Ga2PSb in C2/m
functional: r2SCAN
unit-cell volume: 160.8 Å³
number of formula units Z: 2